crystal & space group & case & method & remark & result \\
\hline
AgAlSiO4 & R3c & - & r²SCAN & - & shortest Si–O bond length 1.60 Å; shortest Al–O bond length 1.72 Å; shortest Ag–O bond length 2.30 Å \\
YPtGe2 & Immm, no. 71 & - & r²SCAN & - & volume-normalized absorption cross section of a small nanosphere in water (400–700 nm) 12 μm²/μm³; volume-normalized absorption cross section of a small nanosphere in water (700–1350 nm) 6.0 μm²/μm³ \\
Ca2Mg3Rh & R-3m, no. 166 & - & r²SCAN & - & intensity reflection coefficient at 450 nm 63 %; intensity reflection coefficient at 550 nm 61 %; intensity reflection coefficient at 633 nm 57 %; intensity reflection coefficient at 650 nm 58 % \\
Hf(AsO4)F & C2/m, no. 12 & at 300 K & r²SCAN & - & median MFP of heat-carrying phonons 27 nm; median heat-carrier speed 3.0 km s⁻¹; median lifetime of the phonons responsible for heat conduction 8.1 ps \\
Ru3ZnSi2 & P4/mmm, no. 123 & at 9 GPa & r²SCAN & - & volume change -3.381 % \\
amorphous Nb2O5 & - & - & r²SCAN+rVV10 & a learned potential made the glass; the cells have voids & longitudinal speed of sound 4.18 km s⁻¹; transverse sound velocity v_t 2.41 km s⁻¹ \\
Sc2HfIr2 & P-3m1, no. 164 & +1.5% uniaxial strain along [11-20] & GGA-PBEsol & - & volume 19.4 Å³ per atom \\
VGeO4 & Pmmn & - & HSE06 & - & calculated bandgap 2.71 eV \\
CaGa6Se10 & C2, no. 5 & - & r²SCAN+rVV10 & - & effective electron mass at 24° to the ab-plane normal 0.21 m_e; electron effective mass along [010] 0.22 m_e; electron mass 11° off the [101] direction 0.23 m_e \\
As4Se3 & R-3m, no. 166 & at 4.5 GPa & rev-vdW-DF2 & - & frequency of the lowest Γ-point optical mode (negative values denote imaginary frequencies) 53.29 cm^-1 \\
BaAg2Sn2 & I4/mmm, no. 139 & neutral tin vacancy, Sn-rich & r²SCAN & - & E_f 1.59 eV \\
Mn2HfGe4O12 & P4/nbm & - & r²SCAN + SOC & - & magnetic anisotropy constant K 0.075 MJ/m³; magnetic anisotropy ΔE 0.053 meV per magnetic atom \\
Os8AlGa & P4/m, no. 83 & 1 + 1 superlattice & r²SCAN & - & ρ 19.04 g/cc; nearest-neighbor distance averaged over all atoms 2.673 Å; lattice parameter a 6.071 Å; cell parameter along the c axis 3.830 Å; average distance between Al and its 12 nearest neighbours 2.712 Å; average distance between Ga and its 12 nearest neighbours 2.729 Å \\
ScNiIn & P-62m & - & r²SCAN with the coupling to phonons & - & γ (r2SCAN) 10.85 mJ/(mol K²) \\
ZnGa12Al6 & R-3, no. 148 & - & r²SCAN & - & intensity reflection coefficient at 450 nm 89 %; intensity reflection coefficient at 550 nm 89 %; intensity reflection coefficient at 633 nm 90 %; intensity reflection coefficient at 650 nm 90 % \\
Ga2S3 & R-3m & - & r²SCAN+rVV10 & - & ab-plane hole mass 2.9 m_e; m_h* along c 0.36 m_e \\